First-principles data

[DFT-r2SCAN] DyMo6S8 (R-3) (remark: 4f moments left out): magnetic moment per atom = 0.0 Bohr magnetons per atom
[DFT-r2SCAN] Rh8Pd5Te5 (I4/m): magnetic moment per atom = 0.0 Bohr magnetons per atom
[r2SCAN+rVV10] Ca2ZnBr6 (Cm): magnetic moment per atom = 0.0 Bohr magnetons per atom
[r2SCAN+U] KAgMnO3 (P2_1/m): magnetic moment per atom = 0.0 Bohr magnetons per atom
[DFT-PBEsol] Li2SO4 (I-42m): magnetic moment per atom = 0.0 Bohr magnetons per atom
[DFT-PBE] Ti13Sb3 (Fm-3): magnetic moment per atom = 0.0 Bohr magnetons per atom
[DFT-HSE06] KAl(SO4)2 (P-3m1): magnetic moment per atom = 0.0 Bohr magnetons per atom
[DFT-r2SCAN] Rb3AgO (Pm-3m): magnetic moment per atom = 0.0 Bohr magnetons per atom
[DFT-r2SCAN] Na4AlGe (P-3m1): magnetic moment per atom = 0.0 Bohr magnetons per atom
[DFT-r2SCAN] LiPaO3 (Pmmn): magnetic moment per atom = 0.0 Bohr magnetons per atom
[DFT-HSE06] BGO (Bi4Ge3O12): magnetic moment per atom = 0.0 Bohr magnetons per atom
[DFT-PBE] PrIrGe (Pnma) (remark: 4f moments left out): magnetic moment per atom = 0.0 Bohr magnetons per atom
[DFT-r2SCAN] Sr2LuSbO6 (Fm-3m): magnetic moment per atom = 0.0 Bohr magnetons per atom
[DFT-PBE] cubic MnZrF6: magnetic moment per atom = 0.0 Bohr magnetons per atom
[DFT-PBE] AlB2-type WB2 (P6/mmm): magnetic moment per atom = 0.0 Bohr magnetons per atom
[DFT-r2SCAN] CdTc2O7S (P3m1): magnetic moment per atom = 0.0 Bohr magnetons per atom
[DFT-PBEsol] Rb2AgRhBr6 (P-3m1): magnetic moment per atom = 0.0 Bohr magnetons per atom
[DFT-r2SCAN] Rb2NbO2(AsO4) (C222_1): magnetic moment per atom = 0.0 Bohr magnetons per atom
[DFT-PBEsol] CaYPtZn (F-43m): magnetic moment per atom = 0.0 Bohr magnetons per atom
[DFT-r2SCAN] PtGaAl (Pnma): magnetic moment per atom = 0.0 Bohr magnetons per atom
[DFT-r2SCAN] La3ScAl2H18 (P-3): magnetic moment per atom = 0.0 Bohr magnetons per atom
[DFT-r2SCAN] Sc2CrFeSi2 (P2_1/m): magnetic moment per atom = 0.0 Bohr magnetons per atom
[r2SCAN+rVV10] BaBiN (Pmmn): magnetic moment per atom = 0.0 Bohr magnetons per atom
[r2SCAN+rVV10] Sr2MgH6 (P-3m1): magnetic moment per atom = 0.0 Bohr magnetons per atom
[DFT-PBE] CaAu2 (Fd-3m): magnetic moment per atom = 0.0 Bohr magnetons per atom
[DFT-r2SCAN] CsRbNaAs7 (P1): magnetic moment per atom = 0.0 Bohr magnetons per atom
[r2SCAN+rVV10] BaSe2 (C2/c): magnetic moment per atom = 0.0 Bohr magnetons per atom
[r2SCAN+rVV10] AgBiI4 (Imma): magnetic moment per atom = 0.0 Bohr magnetons per atom
[DFT-HSE06] CaSiN2 (I-42d): magnetic moment per atom = 0.0 Bohr magnetons per atom
[r2SCAN+rVV10] Rb3BP2 (C2/c): magnetic moment per atom = 0.0 Bohr magnetons per atom
[DFT-PBE] Cs2PbSe2 (C2/c): magnetic moment per atom = 0.0 Bohr magnetons per atom
[PBE0] LaBiMn2O6 (R3): magnetic moment per atom = 0.8 Bohr magnetons per atom